DFT results

## TiNbFe4Sn2 [P4/mmm, No. 123], double counting: fixed, bands: pbesol, kelvin: 600
PBEsol+DMFT at 600 K with a fixed double counting, paramagnetic results
paramagnetic DMFT band gap: 0.0 eV
correlation-induced mass enhancement calculated with DMFT: 2.20
DMFT Sommerfeld coefficient C_el/T per formula unit: 47.5 mJ/(mol K²)
largest PM-state long-lived site magnetic moment along one axis calculated with DMFT: 0.70 Bohr magnetons
largest DMFT instantaneous local moment m_inst along the spin quantisation axis: 1.83 Bohr magnetons

## C15 ZrFe2 [Fd-3m]
r2SCAN+DMFT at 600 K with a fixed double counting, paramagnetic results
paramagnetic DMFT band gap: 0.0 eV
largest DMFT instantaneous local moment m_inst along the spin quantisation axis: 1.99 Bohr magnetons
largest PM-state long-lived site magnetic moment along one axis calculated with DMFT: 0.83 Bohr magnetons

## Mn3AlC [Pm-3m, No. 221], double counting: fixed, bands: pbesol, kelvin: 600
PBEsol+DMFT at 600 K with a fixed double counting, paramagnetic results
paramagnetic DMFT band gap: 0.0 eV
largest PM-state long-lived site magnetic moment along one axis calculated with DMFT: 2.10 Bohr magnetons
largest DMFT instantaneous local moment m_inst along the spin quantisation axis: 2.77 Bohr magnetons

## TiFeCoGe [F-43m], double counting: fixed, bands: pbesol, kelvin: 600
PBEsol+DMFT at 600 K with a fixed double counting, paramagnetic results
paramagnetic DMFT band gap: 0.0 eV
correlation-induced mass enhancement calculated with DMFT: 2.00
DMFT Sommerfeld coefficient C_el/T per formula unit: 29.0 mJ/(mol K²)
largest PM-state long-lived site magnetic moment along one axis calculated with DMFT: 0.65 Bohr magnetons
largest DMFT instantaneous local moment m_inst along the spin quantisation axis: 1.76 Bohr magnetons

## TiMn2 [P63/mmc, No. 194], double counting: fixed, bands: pbesol, kelvin: 600
PBEsol+DMFT at 600 K with a fixed double counting, paramagnetic results
paramagnetic DMFT band gap: 0.0 eV
correlation-induced mass enhancement calculated with DMFT: 1.94
DMFT Sommerfeld coefficient C_el/T per formula unit: 25.3 mJ/(mol K²)
largest PM-state long-lived site magnetic moment along one axis calculated with DMFT: 1.02 Bohr magnetons
largest DMFT instantaneous local moment m_inst along the spin quantisation axis: 2.34 Bohr magnetons

## Mn3FeB2 [Fmm2, No. 42], double counting: fixed, bands: r2scan, kelvin: 600
r2SCAN+DMFT at 600 K with a fixed double counting, paramagnetic results
paramagnetic DMFT band gap: 0.0 eV
largest PM-state long-lived site magnetic moment along one axis calculated with DMFT: 1.04 Bohr magnetons
largest DMFT instantaneous local moment m_inst along the spin quantisation axis: 2.24 Bohr magnetons

## Co2Zn3 [I4/mmm, No. 139], double counting: fixed, bands: r2scan, kelvin: 600
r2SCAN+DMFT at 600 K with a fixed double counting, paramagnetic results
paramagnetic DMFT band gap: 0.0 eV
largest PM-state long-lived site magnetic moment along one axis calculated with DMFT: 0.26 Bohr magnetons
largest DMFT instantaneous local moment m_inst along the spin quantisation axis: 1.32 Bohr magnetons

## Ti4MnIn2Ga [Pmmm], double counting: fixed, bands: r2scan, kelvin: 600
r2SCAN+DMFT at 600 K with a fixed double counting, paramagnetic results
paramagnetic DMFT band gap: 0.0 eV
correlation-induced mass enhancement calculated with DMFT: 1.49
DMFT Sommerfeld coefficient C_el/T per formula unit: 35.7 mJ/(mol K²)
largest PM-state long-lived site magnetic moment along one axis calculated with DMFT: 0.84 Bohr magnetons
largest DMFT instantaneous local moment m_inst along the spin quantisation axis: 2.01 Bohr magnetons

## SmRu2Si2 [I4/mmm, No. 139]
PBEsol+DMFT at 600 K with a fixed double counting, paramagnetic results
remark: 4f levels left out; 4f moments left out
paramagnetic DMFT band gap: 0.0 eV
correlation-induced mass enhancement calculated with DMFT: 1.06
DMFT Sommerfeld coefficient C_el/T per formula unit: 5.7 mJ/(mol K²)
DMFT local moment μ_loc (instantaneous): 1.428 Bohr magnetons
long-time local moment from DMFT: 0.05 Bohr magnetons

## Tm3ScV4Ge4 [P4mm, No. 99], double counting: fixed, bands: r2scan, kelvin: 600
r2SCAN+DMFT at 600 K with a fixed double counting, paramagnetic results
remark: 4f levels left out; 4f moments left out
paramagnetic DMFT band gap: 0.0 eV
correlation-induced mass enhancement calculated with DMFT: 1.50
DMFT Sommerfeld coefficient C_el/T per formula unit: 55.5 mJ/(mol K²)
largest PM-state long-lived site magnetic moment along one axis calculated with DMFT: 0.80 Bohr magnetons
largest DMFT instantaneous local moment m_inst along the spin quantisation axis: 2.03 Bohr magnetons

## NiPdGe [P4/nmm]
r2SCAN+DMFT at 600 K with a fixed double counting, paramagnetic results
paramagnetic DMFT band gap: 0.0 eV
correlation-induced mass enhancement calculated with DMFT: 1.13
DMFT Sommerfeld coefficient C_el/T per formula unit: 1.2 mJ/(mol K²)
DMFT local moment μ_loc (instantaneous): 0.964 Bohr magnetons
long-time local moment from DMFT: 0.03 Bohr magnetons

## HfCoP [Pnma]
PBEsol+DMFT at 600 K with a fixed double counting, paramagnetic results
paramagnetic DMFT band gap: 0.0 eV
correlation-induced mass enhancement calculated with DMFT: 1.20
DMFT Sommerfeld coefficient C_el/T per formula unit: 0.6 mJ/(mol K²)
largest DMFT instantaneous local moment m_inst along the spin quantisation axis: 1.37 Bohr magnetons
largest PM-state long-lived site magnetic moment along one axis calculated with DMFT: 0.00 Bohr magnetons